{"formula": "Sr4SSe3", "sg": "P4/mmm", "xc": "PBEsol", "long-wavelength index of refraction (isotropic average)": 2.293, "optical anisotropy Δn (ne − no)": -0.002}